r2SCAN run on AsCu3S4 in P-43m, cubic finished: total spin moment = 0.00 μB/formula unit
r2SCAN+U run on Ca12H2O33Ti11 in P1, triclinic finished: total spin moment = 0.00 μB/formula unit
WC run on Al6CoFe5 in Cmmm, orthorhombic (remark: another spin order may be lower) finished: total spin moment = 3.27 μB/formula unit
HSEsol run on BaGa2Se4 in Cccm finished: total spin moment = 0.00 μB/formula unit
PBEsol run on AsGeNaO5 in C2/c, monoclinic finished: total spin moment = 0.00 μB/formula unit
HSE06 run on Ni4ReY in F-43m, cubic (remark: another spin order may be lower) finished: total spin moment = 4.50 μB/formula unit
r2SCAN+D4 run on (C4H4N2)(C2N2S)2 in P-1, triclinic finished: total spin moment = 0.00 μB/formula unit
PBEsol run on Co2MnTi in Fm-3m, cubic finished: total spin moment = 4.88 μB/formula unit
PBE run on Cs2PbSe2 in C2/c, monoclinic finished: total spin moment = 0.00 μB/formula unit
r2SCAN run on GeNa3NiSr in P-3m1, trigonal finished: total spin moment = 0.00 μB/formula unit
r2SCAN run on EuCN2 in R-3m finished: total spin moment = 7.0 μB/formula unit
PBEsol run on B8FeMn7 in Cm, monoclinic (remark: another spin order may be lower) finished: total spin moment = 14.08 μB/formula unit
r2SCAN+U run on Ca3Fe2O14Si4 in C2/c, monoclinic finished: total spin moment = 0.00 μB/formula unit
r2SCAN+rVV10 run on VMoSe2Te2 in P3m1 (remark: another spin order may be lower) finished: total spin moment = 1.03 μB/formula unit
r2SCAN+rVV10 run on FeHg8Te12Zn3 in P1, triclinic finished: total spin moment = 0.00 μB/formula unit
r2SCAN+D4 run on MnPSe3 in R-3 (remark: in its own antiferromagnetic order) finished: total spin moment = 0.00 μB/formula unit
r2SCAN+U run on Co3MnO16P4 in Pm, monoclinic finished: total spin moment = 0.00 μB/formula unit
r2SCAN+rVV10 run on CsAg3Tl2P2 in R-3m finished: total spin moment = 0.00 μB/formula unit
r2SCAN+U run on K2Co(SeO4)2·6H2O in P21/c finished: total spin moment = 3.00 μB/formula unit
r2SCAN run on Ba2Ge3Pd in P6/mmm, hexagonal finished: total spin moment = 0.00 μB/formula unit
PBEsol run on F6NiZr in Fm-3m, cubic (remark: other calculations of this phase find no net moment) finished: total spin moment = 2.0 μB/formula unit
r2SCAN run on Be4KLaN4 in P4/nbm, tetragonal finished: total spin moment = 0.00 μB/formula unit
r2SCAN run on Hf2FeP2 in P63/mmc finished: total spin moment = 0.00 μB/formula unit
r2SCAN+U run on Fe3O2F2 in Pmma finished: total spin moment = 0.00 μB/formula unit